Computed values

According to r²SCAN, a monoclinic Cu₂CdGeTe₂Se₂(100) slab (C2) has a surface ionization energy of 4.9 eV. At the r2SCAN+U level, BaPu2O4 (Fd-3m) shows a field gradient Vzz (Ba) of 0.00 ×10²¹ V/m², a field gradient Vzz (O) of -0.77 ×10²¹ V/m², a field gradient's asymmetry (O) of 0.00, a quadrupole coupling size (O) of 0.479 MHz and a highest NQR line (O) of 0.144 MHz. According to r²SCAN, rhombohedral Rb₂Sn₂O₃ (R3̄m) has an electron Frohlich coupling of 1.49, an electron polaron binding of 59 meV, an electron polaron mass of 0.61 m_e, a hole Frohlich coupling of 1.16, a hole polaron binding of 46 meV and a hole polaron mass of 0.31 m_e. According to HSE06 + SOC, electron transport in monoclinic silver yttrium double molybdate (YAgMo₂O₈) (C2/m) has a Seebeck coefficient at 900 K (doping 1e+18 per cm³) of -786 μV/K, a Seebeck coefficient at 900 K (doping 1e+19 per cm³) of -588 μV/K, a Seebeck coefficient at 900 K (doping 1e+20 per cm³) of -390 μV/K and a Seebeck coefficient at 900 K (doping 1e+21 per cm³) of -195 μV/K. According to r²SCAN, monoclinic Ba₄SrBi₃O₁₂ (C2/m) has a states at the Fermi level per eV per atom of its element (Ba 5d) of 0.004, a states at the Fermi level per eV per atom of its element (Sr 4d) of 0.007, a states at the Fermi level per eV per atom of its element (Bi 6s) of 0.089, a states at the Fermi level per eV per atom of its element (Bi 6p) of 0.017 and a states at the Fermi level per eV per atom of its element (O 2p) of 0.062. At the r2SCAN+rVV10 level, cubic CdSe (110) covered by CaMg₂N₂ (0001) shows a work of separation of 0.64 J/m², a shortest distance across of 2.32 Å and an interface dipole of -1.86 eV. According to r²SCAN, Fe2MnAl (I4mm) has a mean linear thermal expansion (100 K) of 6.8 ppm/K, a mean linear thermal expansion (200 K) of 11.3 ppm/K, a mean linear thermal expansion (300 K) of 12.8 ppm/K, a mean linear thermal expansion (400 K) of 13.3 ppm/K, a mean linear thermal expansion (500 K) of 13.6 ppm/K and a mean linear thermal expansion (700 K) of 13.9 ppm/K. At the r²SCAN level, Hf5C4O (C2/m) shows a volume of 12 Å³/atom. At the HSE level, monoclinic La₂MnScS₆ (P2₁/c) shows a computed band gap of 0.8 eV. At the r²SCAN level, monoclinic Zn₂Si₂AsP₃ (C2) (at T = 300 K) shows a median free path (heat carriers) of 430 nm, a median speed (heat carriers) of 3.5 km/s and a median lifetime (heat carriers) of 110 ps. At the HSE06 + SOC level, monoclinic bismuth disulfide (BiS₂) (C2/m) shows a undoped conductivity over relaxation time (best conducting, 900 K) of 0.0048 ×10¹⁸ per Ω m s, a undoped conductivity over relaxation time (second, 900 K) of 0.0019 ×10¹⁸ per Ω m s and a undoped conductivity over relaxation time (third, 900 K) of 0.0012 ×10¹⁸ per Ω m s. At the HSE06 + SOC level, holes in YI3 (R-3) shows a Seebeck coefficient at 600 K (doping 1e+18 per cm³) of 620 μV/K, a Seebeck coefficient at 600 K (doping 1e+19 per cm³) of 423 μV/K, a Seebeck coefficient at 600 K (doping 1e+20 per cm³) of 238 μV/K and a Seebeck coefficient at 600 K (doping 1e+21 per cm³) of 87 μV/K. At the r2SCAN+rVV10 level, monoclinic RbTlAgBr₆ (C2) shows a largest spin moment within a sphere of 0.31 μB. At the PBEsol + SOC level, hexagonal Hf₂GaN (P6₃/mmc) shows a superconducting gap of 0.017 meV, a London penetration depth of 58 nm, a coherence length of 4900 nm, a Sommerfeld coefficient with phonon enhancement of 3.9 mJ/(K² mol of formula units), a states of both spins at Fermi level of 0.31 per eV per atom and a plasma energy of 4.0 eV. According to GGA-PBEsol, orthorhombic MgPb₄Se₄S (Immm) has an energy of formation of -0.7 eV/atom. At the r²SCAN level, the (0001) surface of Zn19S18 (P3m1) (remark: may be polar) shows a surface energy of 0.8 J/m2. At the GGA-PBEsol level, cubic Ta₃Te (Pm3̄n) shows a Poisson's ratio (Hill average) of 0.296, a longitudinal speed of sound in a polycrystal of 4.530 km/s, a transverse speed of sound in a polycrystal of 2.438 km/s and an elastic Debye temperature of 309.2 K. According to MS0, tetragonal magnesium selenate (MgSeO₄) (I4̄) (ε_biax = +1.5% in the (001) plane) has a volume of 19 Å³/atom. According to r²SCAN, rhombohedral Li₃SrVN₃ (R3̄) has a mean Bader basin volume (Li) of 3.1 Å³, a mean Bader basin volume (Sr) of 17.4 Å³, a mean Bader basin volume (V) of 10.9 Å³ and a mean Bader basin volume (N) of 19.5 Å³. At the WC level, orthorhombic YAlGaN₃ (Imm2) shows a computed band gap of 1.4 eV. At the r²SCAN level, K3Tl2CaO6 (C2/m) shows an electron mass (along b) of 0.55 m_e, an electron mass (at 5° from [101]) of 2.6 m_e and an electron mass (along [10−1]) of 24 m_e. According to PET-OMat-S (machine-learned potential), tetragonal AuNi₂In₂ (I4mm) (remark: without LO-TO splitting) has a top optical phonon of 197 cm-1. According to HSE06 + SOC, holes in Li8SiO6 (P63cm) (remark: The holes are so heavy that they may hop rather than move in bands, which the calculation assumes) has a Seebeck coefficient at 300 K (doping 1e+18 per cm³) of 784 μV/K, a Seebeck coefficient at 300 K (doping 1e+19 per cm³) of 586 μV/K, a Seebeck coefficient at 300 K (doping 1e+20 per cm³) of 388 μV/K and a Seebeck coefficient at 300 K (doping 1e+21 per cm³) of 198 μV/K. According to HSE, cubic Gd₃ScN (Pm3̄m) has a computed band gap of 0.0 eV. At the r²SCAN level, a (101̄0)-oriented slab of Rb₂AgRhCl₆ (~12 Å thick, indexed on the ordered crystal's axes, outermost Rb replaced by K) shows an ionization energy of 5.3 eV. According to HSE, a monoclinic Cs₃BAs₂(110) slab (C2/c) (6.7 Å thin film) has a surface energy of 0.2 J/m2. At the r2SCAN with HSE06 band edges level, Mn replacing Sr in monoclinic Sr₃B₂S₆ (C2/c) (site (0.16, 0.49, 0.59), multiplicity 8, Wyckoff letter f) shows a zero phonon line (hole capture at charge -1) of 2.38 eV, a relaxation energy (hole capture at charge -1) of 1.09 eV, a mean phonon energy (hole capture at charge -1) of 49 meV, a lower bound on the Huang Rhys factor (hole capture at charge -1) of 22.3, a classical barrier to nonradiative capture (hole capture at charge -1) of 0.38 eV and an emission peak if radiative (hole capture at charge -1) of 1.29 eV. At the HSE level, a pair made of a H interstitial and La replacing Ca in α-calcium difluoride (remark: La_Ca–H_i(+2) is lower with its parts further apart; shallow levels aren't counted) shows a highest stable charge of 2 e. At the r2SCAN+rVV10 shifted to the HSE06 gap level, monoclinic CsInTe₂ (C2/c) shows a refractive index at long wavelengths of 2.39, an electronic permittivity of 5.69, a refractive index at 589 nm of 2.65, a birefringence at long wavelengths of 0.048, a birefringence at 589 nm of 0.140 and an onset of direct absorption at 1 per μm of 2.40 eV. At the r2SCAN+rVV10 level, AgInHfTe3 (Cmcm) shows a field gradient Vzz (Hf) of 11.5 ×10²¹ V/m², a field gradient's asymmetry (Hf) of 0.92, a quadrupole coupling size (Hf) of 935 MHz and a highest NQR line (Hf) of 182 MHz. According to GGA-PBEsol, a neutral Ca vacancy in CaMgP (I4/mmm) (30-atom cell, from the pure elements) has a defect formation energy of 2.7 eV. According to r²SCAN, a tetragonal Zr₃Ge₂(100) slab (P4/mbm) has a surface energy of 1.9 J/m2.